Task: estimate the r2SCAN+rVV10 result for NbNaO2 (P63/mmc, no. 194).
Answer: unit cell volume (8 atoms) 86.32 Å³ and volume per atom 10.79 Å³

Task: estimate the DFT (PBEsol) result for NiCs2H4 (I4/mmm, no. 139).
Answer: unit cell volume 308.1 Å³ and number of formula units Z 2

Task: estimate the r2SCAN meta-GGA result for ThCa3Ge4 (Pmm2, no. 25).
Answer: volume of the unit cell 197.8 Å³, number of formula units Z 1 and volume per atom 24.73 Å³

Task: estimate the r2SCAN+rVV10 result for C8H24Cl2AgN4O8 (P-1).
Answer: volume of the conventional unit cell 414.0 Å³ and number of formula units Z 1

Task: estimate the optB88-vdW result for ZrVS2Te2 (P-6m2, no. 187).
Answer: volume of the unit cell 138.6 Å³, number of formula units Z 1 and volume per atom 23.09 Å³

Q: What does r2SCAN+rVV10 give for LaAgIn3 (I4mm)?
A: The unit cell volume (10 atoms) is 251.7 Å³ and the volume per atom is 25.17 Å³.

Task: estimate the MACE-MPA-0 (machine-learned potential) result for Ti4GaC2Se (P-6m2).
Answer: volume of the unit cell (Z = 1) 108.9 Å³

Q: What does HISS give for Ga2BP3 (Imm2, no. 44)?
A: The cell volume (12 atoms) is 201.7 Å³.

Q: What does r2SCAN meta-GGA give for Mo16Ni31Ir (Fmm2)?
A: The cell volume is 2327 Å³ and the number of atoms in the cell is 192.

Task: estimate the r2SCAN+rVV10 result for LaI (P63/mmc).
Answer: unit cell volume (4 atoms) 131.2 Å³

Q: What does r2SCAN+D3(BJ)-ATM give for HfZr3Cu2 (P4mm)?
A: The volume of the unit cell is 113.4 Å³ and the number of atoms in the cell is 6.

Task: estimate the r2SCAN+U result for Fe2CuLi7O10 (C2/m, no. 12).
Answer: unit cell volume 331.6 Å³ and number of formula units Z 2